Calculated properties

Within r2SCAN meta-GGA, orthorhombic BaC$_8$ (space group Fddd, #70) is found to have an E_above_hull of 0.0 meV atom⁻¹, a cohesion energy of 7.11 eV per atom, a total DOS at the Fermi energy of 0.19 per eV per atom, a Sommerfeld constant without mass enhancement of 3.96 mJ/(mol K²) and a ρ of 3.50 g/cm³.